DFT results

hybrid DFT (HSE06) run on rhombohedral Ca2SrTeO6 (space group R-3), substitutional hydrogen on the oxygen site (H_O), 1/18 substitution (remark: doubtful: a label or description may not fit the structure that was computed) finished: mean distance from the doped site to its nearest neighbour = 2.283 Å
HSE06 + spin-orbit coupling run on BaCuTeF (space group P4/nmm), electrons finished: highest power factor over relaxation time (300 K) = 3.3 ×10¹⁰ W/(m K² s), highest power factor over relaxation time (600 K) = 8.6 ×10¹⁰ W/(m K² s), highest power factor over relaxation time (900 K) = 14 ×10¹⁰ W/(m K² s)
hybrid DFT (HSE06) run on tetragonal AlRh2W (space group P4/mmm) finished: elastic constant C13 = 180.2 GPa, elastic constant C33 = 423.3 GPa, elastic constant C44 = 183.4 GPa, Poisson's ratio (Hill average) = 0.253, longitudinal speed of sound in a polycrystal = 6.229 km/s, transverse speed of sound in a polycrystal = 3.584 km/s
r²SCAN with HSE06 band edges run on ternary skutterudite Rh2Ge3Se3 (space group R-3), interstitial H, in the growth that favours it most finished: formation energy with Fermi level at valence band top (charge +1) = 1.18 eV, formation energy with Fermi level at valence band top (charge -1) = 1.54 eV